nickel cobalt chromium sulfide NiCo3Cr8S16 (space group R3m) by r2SCAN => second-order elastic constant C11 159 GPa, second-order elastic constant C12 60.3 GPa, second-order elastic constant C13 55.9 GPa, second-order elastic constant C33 156 GPa, second-order elastic constant C44 22.4 GPa, second-order elastic constant C14 -3.3 GPa
Al2Pt2CoMnTi2 (space group P-4m2) by r2SCAN => second-order elastic constant C11 343 GPa, second-order elastic constant C12 91.0 GPa, second-order elastic constant C13 147 GPa, second-order elastic constant C33 295 GPa, second-order elastic constant C44 127 GPa, second-order elastic constant C66 76.6 GPa
iron scandium titanium oxide FeSc2TiO6 (space group P1) by r2SCAN+U => second-order elastic constant C44 60.1 GPa, second-order elastic constant C55 75.0 GPa, second-order elastic constant C66 79.0 GPa, second-order elastic constant C14 3.1 GPa, second-order elastic constant C15 0.3 GPa, second-order elastic constant C16 5.9 GPa
ordered Cd0.8Zn0.2O (space group I4) by r2SCAN => second-order elastic constant C11 228 GPa, second-order elastic constant C12 122 GPa, second-order elastic constant C13 114 GPa, second-order elastic constant C33 174 GPa, second-order elastic constant C44 55.8 GPa, second-order elastic constant C66 59.2 GPa